{"formula": "LiFe(PO4)F", "sg": "P-1", "xc": "r²SCAN", "unit cell volume [Å³]": 173.6, "number of formula units Z": 2}